Calculated properties

[PET-OMAD-S (machine-learned potential)] PtIr2 in P-3m1: standard entropy at 298.15 K = 108.06 J/(mol K)
[r²SCAN+rVV10] SnGeSe₂ in Pmn2₁, orthorhombic: vib. entropy (50 K) = 30.0 J/(mol K), vib. entropy (100 K) = 73.2 J/(mol K), vib. entropy (200 K) = 132.8 J/(mol K), vib. entropy (298 K) = 170.4 J/(mol K), vib. entropy (600 K) = 239.2 J/(mol K), vib. entropy (1000 K) = 290.0 J/(mol K)
[PBEsol+DMFT] Hf₃Fe₂In in P4/mmm, tetragonal, (110) face, 12.9 Å slab: electronic specific heat coefficient C_el/T = 11.136 mJ/(mol K²)
[r²SCAN+rVV10] Tl2Ag2Se3S in C2: ΔE_hull = 29 meV atom⁻¹, cohesion energy = 2.99 eV atom⁻¹, total density of states (TDOS) at E_F = 0.006 per eV per atom, γ_band = 0.104 mJ/(mol K²), theoretical density = 6.72 g/cc, energy of formation including the spin-orbit interaction = -0.205 eV atom⁻¹
[r²SCAN+rVV10] BiSb₂ in P3̄m1, trigonal: cohesion energy = 2.71 eV atom⁻¹, total density of states (TDOS) at E_F = 0.09 per eV per atom, γ_band = 0.63 mJ/(mol K²), theoretical density = 7.74 g/cc, energy of formation including the spin-orbit interaction = 0.021 eV atom⁻¹ [measured: BiSb2 (R-3m): density = 7.864 g/cm³ (282.85 K, specific gravity of Bi-Sb alloy)]
[r²SCAN+rVV10] amorphous Ta48W26Ge17Ti9 oxide (remark: a learned potential made the glass; the cells have voids): phonon contribution to the entropy at 300 K = 2.44 k_B per atom, zero-point vibrational energy (ZPVE) = 74.3 meV atom⁻¹
[r2SCAN meta-GGA] YNi₂Zn₂ in I4/mmm, tetragonal: ΔE_hull = 65 meV atom⁻¹, cohesion energy = 3.62 eV atom⁻¹, total density of states (TDOS) at E_F = 0.51 per eV per atom, γ_band = 6.00 mJ/(mol K²), theoretical density = 7.10 g/cc
[PBEsol+DMFT] W4Mn3Cr5Ge2Si2 in Fmm2: electronic specific heat coefficient C_el/T = 110.32 mJ/(mol K²)
[r2SCAN meta-GGA] AcN₂ in C2/c, monoclinic: ΔE_hull = 0.0 meV atom⁻¹, cohesion energy = 5.30 eV atom⁻¹, total density of states (TDOS) at E_F = 0.55 per eV per atom, γ_band = 3.87 mJ/(mol K²), theoretical density = 8.76 g/cc, energy of formation including the spin-orbit interaction = -0.927 eV atom⁻¹
[r²SCAN+rVV10] La₄SnPS₂ in P2/m, monoclinic: ΔE_hull = 75 meV atom⁻¹, cohesion energy = 5.64 eV atom⁻¹, total density of states (TDOS) at E_F = 0.35 per eV per atom, γ_band = 6.72 mJ/(mol K²), theoretical density = 5.61 g/cc, energy of formation including the spin-orbit interaction = -1.885 eV atom⁻¹
[PBEsol+DMFT] TiRuAs in P6̄2m, hexagonal, keeping the TiFeAs lattice: electronic specific heat coefficient C_el/T = 7.713 mJ/(mol K²)
[r2SCAN meta-GGA] CaTi₂SnO₆ in Amm2, orthorhombic: C_V at 50 K = 27 J/(mol K), C_V at 100 K = 81 J/(mol K), C_V at 200 K = 157 J/(mol K), C_V at 298 K = 194 J/(mol K), C_V at 600 K = 232 J/(mol K), C_V at 1000 K = 243 J/(mol K)
[r2SCAN meta-GGA] Sc2MgGa9 in P4/mmm: ΔE_hull = 43 meV atom⁻¹, cohesion energy = 3.28 eV atom⁻¹, total density of states (TDOS) at E_F = 0.41 per eV per atom, γ_band = 11.5 mJ/(mol K²), theoretical density = 5.99 g/cc
[r²SCAN+U] MgFeF₅ in P2₁/c, monoclinic: C_V at 50 K = 23.1 J/(mol K), C_V at 100 K = 65.8 J/(mol K), C_V at 200 K = 119.7 J/(mol K), C_V at 298 K = 143.5 J/(mol K), C_V at 600 K = 165.2 J/(mol K), C_V at 1000 K = 171.5 J/(mol K)
[PBEsol+DMFT] MnFe₅Ni in R3m, rhombohedral: electronic specific heat coefficient C_el/T = 65.184 mJ/(mol K²)
[r2SCAN meta-GGA] SrMn₂Si₂ in I4/mmm, tetragonal: ΔE_hull = 0.0 meV atom⁻¹, cohesion energy = 3.98 eV atom⁻¹, total density of states (TDOS) at E_F = 0.23 per eV per atom, γ_band = 2.75 mJ/(mol K²), theoretical density = 4.43 g/cc
[PBEsol+DMFT] TiNbMoZn in P4mm, tetragonal, (110) face, 4.6 Å slab: electronic specific heat coefficient C_el/T = 9.708 mJ/(mol K²)
[PBEsol+DMFT] VTaCTe₂ in P3m1, trigonal: electronic specific heat coefficient C_el/T = 3.300 mJ/(mol K²)
[r2SCAN meta-GGA] Sr₂Ca₂Pt₃ in R3̄m, rhombohedral: ΔE_hull = 59 meV atom⁻¹, cohesion energy = 4.38 eV atom⁻¹, total density of states (TDOS) at E_F = 0.29 per eV per atom, γ_band = 4.83 mJ/(mol K²), theoretical density = 7.70 g/cc, energy of formation including the spin-orbit interaction = -0.786 eV atom⁻¹
[a learned potential, harmonic, on a structure that the potential relaxed and DFT didn't] Ru₂Be₁₇ in R3̄m, rhombohedral: edge ratio ν_high/ν_low of the lowest-lying vibrational band gap predicted by an ML potential (1 for a gapless spectrum) = 1.07, MLIP zero-point energy E_ZPE = 91.5 meV atom⁻¹, S_vib (298 K, MLIP) = 222 J/(mol K)
[r2SCAN meta-GGA] L12 NbRu₃: vib. entropy (50 K) = 9.6 J/(mol K), vib. entropy (100 K) = 42.4 J/(mol K), vib. entropy (200 K) = 98.0 J/(mol K), vib. entropy (298 K) = 135.2 J/(mol K), vib. entropy (600 K) = 203.2 J/(mol K), vib. entropy (1000 K) = 253.6 J/(mol K)
[PBEsol+DMFT] Sc₃CoPt₂ in P4/mmm, tetragonal, under 12 GPa pressure: electronic specific heat coefficient C_el/T = 12.882 mJ/(mol K²)
[r2SCAN meta-GGA] BaPdAgGe₂ in I4̄m2, tetragonal: ΔE_hull = 67 meV atom⁻¹, cohesion energy = 3.84 eV atom⁻¹, total density of states (TDOS) at E_F = 0.47 per eV per atom, γ_band = 5.55 mJ/(mol K²), theoretical density = 7.50 g/cc
[r²SCAN, harmonic, at constant volume] TaW₂B in I4₁/amd, tetragonal: constant-volume heat capacity at 298 K (r2SCAN, harmonic approximation) = 84.0 J/(mol K)